{"compound": "Rb2NaGdCl6", "space_group": "P2_1/c", "method": "DFT-r2SCAN", "volumetric mass density [g/cc]": 3.11, "E_compound − E_competing phases [meV per atom]": -1, "E_coh [eV/atom]": 3.85}
{"compound": "Ti3PdPt2Sn3", "space_group": "Imm2", "method": "DFT-r2SCAN", "volumetric mass density [g/cc]": 9.33, "E_compound − E_competing phases [meV per atom]": 1, "E_coh [eV/atom]": 5.20}